r2SCAN+rVV10 gives BaV4Sb2O16 in P-3, #147 a formation energy of -2.32 eV/atom.
vdW-DF2 gives CASN in Cc, #9 a formation energy of -1.41 eV/atom.
PET-OMAD-S+D3(BJ) (machine-learned potential) predicts that Hf2ZrTiS4Se4 in P1 has a formation energy of -1.44 eV/atom.
vdW-DF-cx gives Ba3Zr2PbO9 in P-3m1, #164 (remark: doubtful: it includes the strain energy of another functional's geometry) a formation energy of -3.00 eV/atom.
DFT-r2SCAN gives Ta3Nb2Mo2 in R-3m a formation energy of -0.09 eV/atom.
DFT-r2SCAN predicts that TaMnPt6 in P4/mmm, #123 has a formation energy of -0.68 eV/atom.
DFT-PBEsol gives AgHgPSe4 in Pc a formation energy of -0.13 eV/atom.
DFT-r2SCAN gives Sc5MnPt6 in Immm a formation energy of -1.20 eV/atom.
DFT-r2SCAN predicts that EuAg4In8 in I4/mmm, #139 has a formation energy of -0.18 eV/atom.
DFT-r2SCAN predicts that LuAuGe in P6_3mc, #186 has a formation energy of -0.82 eV/atom.
r2SCAN+U gives RaNp(PO4)2 in C2/c a formation energy of -3.13 eV/atom.
PBEsol+D3(BJ) gives InGaNBi in Pmn21 (remark: doubtful: it includes the strain energy of another functional's geometry) a formation energy of 0.15 eV/atom.
DFT-r2SCAN predicts that CoNi2Cu4 in R-3m, #166 has a formation energy of 0.01 eV/atom.
DFT-r2SCAN gives Ca2PdAu in P4/mmm, #123 a formation energy of -0.75 eV/atom.
PET-MAD-S 1.6 (machine-learned potential) predicts that Y2Sc3N5 in C2/m, #12 has a formation energy of -2.08 eV/atom.
DFT-r2SCAN gives V3Al2C in P4132 a formation energy of -0.47 eV/atom.
DFT-HSE06 predicts that Al7P3As4 in R3m, #160 (remark: doubtful: it includes the strain energy of another functional's geometry) has a formation energy of -0.67 eV/atom.
r2SCAN+rVV10 gives In4Te7Se3 in Pm a formation energy of -0.37 eV/atom.
DFT-r2SCAN predicts that a sheet of Nb2WS5Se in Cm (1 layer) (remark: doubtful: it includes the strain energy of another functional's geometry) has a formation energy of -1.06 eV/atom.
DFT-r2SCAN predicts that LaNi3Sb2O12 in P-3, #147 has a formation energy of -1.55 eV/atom.
DFT-r2SCAN gives ScZr2In3 in Cmmm, #65 a formation energy of -0.47 eV/atom.
DFT-r2SCAN gives MgRu2Si2 in I4/mmm a formation energy of -0.54 eV/atom.
DFT-PBEsol predicts that ordered Zn0.5Cd0.5Br2 in P222_1, #17 has a formation energy of -0.97 eV/atom.
DFT-r2SCAN gives PdAg2Zn6 in P-62m a formation energy of -0.11 eV/atom.
DFT-r2SCAN gives Sc2Au4ZnIn in R-3m, #166 a formation energy of -0.66 eV/atom.
DFT-r2SCAN gives In3GaAlSb5 in Imm2 a formation energy of -0.23 eV/atom.
DFT-HSE06 gives La4AlPt3Ge4 in C2 a formation energy of -1.13 eV/atom.
DFT-r2SCAN predicts that Cu3GeO5 in P-1, #2 has a formation energy of -1.07 eV/atom.
DFT-r2SCAN predicts that Cu9Se8 in R3m, #160 has a formation energy of -0.18 eV/atom.
DFT-r2SCAN predicts that MoN2 in P-6m2 has a formation energy of -0.38 eV/atom.
DFT-r2SCAN predicts that ScZn3 in Fm-3m, #225 has a formation energy of -0.31 eV/atom.
DFT (LDA) predicts that CuAgAu2O4 in P2_1/m, #11 (remark: doubtful: it includes the strain energy of another functional's geometry) has a formation energy of -0.27 eV/atom.